Simulation summary

PtSbSiS4Br3 in P-1 / r2SCAN+rVV10 / conventional cell volume (Z = 2) 511.6 Å³ / volume per atom 25.58 Å³
Ba8CuGa2 in C2/m, monoclinic / PET-OMat-S (machine-learned potential) / cell volume 956.7 Å³ / number of atoms in the cell 22
NiSi2 (nickel disilicide) in Fm-3m, cubic / DFT (LDA) / volume of the unit cell (Z = 4) 154.6 Å³
ordered Ga0.5Al1.5O3 in P21/c, monoclinic / DFT-HSE06 / cell volume 383.6 Å³ / number of atoms in the cell 40
RbPbCl3 (rubidium lead trichloride) in R-3c, rhombohedral / DFT-r2SCAN / unit cell volume (hexagonal axes) 1029 Å³ / number of atoms in the cell 30
MgZrPd2 in Fm-3m, cubic / BEEF-vdW / volume of the conventional unit cell (16 atoms) 286.9 Å³
CsCl-type ScAg / DFT-r2SCAN / unit cell volume (Z = 1) 39.86 Å³
Na3SeS2 in P-62m / r2SCAN+rVV10 / volume of the conventional unit cell (Z = 2) 275.6 Å³ / volume per atom 22.97 Å³
CdZnAsCl in R3m / r2SCAN+rVV10 / conventional cell volume (hexagonal axes, 12 atoms) 305.8 Å³ / volume per atom 25.48 Å³
Ba3CdTa2O9 (barium cadmium tantalate) in P-3m1, trigonal / DFT-HSE06 / unit cell volume (15 atoms) 217.5 Å³
Co2FeN3 in Imm2, orthorhombic / DFT-r2SCAN / cell volume V 113.3 Å³ / number of formula units Z 2
In7Ga5O18 in P-62m, hexagonal / DFT-r2SCAN / unit cell volume (30 atoms) 354.3 Å³
TlZnRhI6 in P312, trigonal / PET-MAD-S 1.6 (machine-learned potential) / unit cell volume 344.5 Å³ / number of formula units Z 1 / volume per atom 38.28 Å³
bcc palladium / WC / conventional cell volume 29.61 Å³ / number of atoms in the cell 2
Mo3Ir in Pm-3n, cubic / DFT-r2SCAN / unit cell volume 122.6 Å³ / number of formula units Z 2 / volume per atom 15.32 Å³
Cd2PbSiAs4 in I-42m / DFT-r2SCAN / cell volume (Z = 2) 430.9 Å³
VFeS2F2 in Pmm2, orthorhombic / rev-vdW-DF2 / volume of the conventional unit cell (Z = 1) 86.38 Å³
MoSiGe in I4mm / r2SCAN+rVV10 / cell volume (6 atoms) 84.61 Å³
PbCu2SiTe4 in I222, orthorhombic / DFT-PBEsol / cell volume (16 atoms) 423.6 Å³
ordered Zr0.5Ti0.5Si2 in P2/c, monoclinic / DFT-r2SCAN / cell volume V (12 atoms) 184.1 Å³
tetragonal calcium acetylide / DFT-PBE / cell volume V (Z = 2) 96.99 Å³
In2Ga4Te5Se in Cm, monoclinic / r2SCAN+D3(BJ) / unit-cell volume 750.6 Å³ / number of atoms in the cell 24
HfNiSi4 in P2/c, monoclinic / DFT-PBEsol / unit cell volume 175.3 Å³ / number of formula units Z 2
zincite (zinc(II) oxide) / PBEsol+U / cell volume V (Z = 2) 44.68 Å³
K4Pd2TeSe2S in Pmm2, orthorhombic / vdW-DF3-opt2 / conventional cell volume 270.4 Å³ / number of formula units Z 1
Cs2GeCl5Br in I4mm, tetragonal / PET-OMat-S+D3(BJ) (machine-learned potential) / cell volume 559.6 Å³ / number of formula units Z 2 / volume per atom 31.09 Å³
RuCuAl3 in I4mm, tetragonal / DFT-r2SCAN / unit cell volume 135.2 Å³ / number of atoms in the cell 10
Ta4OsC3 in P63/mmc, hexagonal / DFT-PBE / unit-cell volume (Z = 2) 202.2 Å³
Nb5Ni4P4 in I4/m, tetragonal / DFT-PBE / volume of the unit cell (Z = 2) 352.8 Å³ / volume per atom 13.57 Å³
ordered Hg0.25Zn0.75Te in I-42m, tetragonal / r2SCAN+rVV10 / volume of the conventional unit cell 473.4 Å³ / number of atoms in the cell 16 / volume per atom 29.59 Å³
MoCoPt2 in P4/mmm, tetragonal / MACE-MPA-0 (machine-learned potential) / unit cell volume (Z = 1) 57.52 Å³
cassiterite (stannic oxide) / revTPSS / volume of the conventional unit cell (Z = 2) 74.89 Å³ / volume per atom 12.48 Å³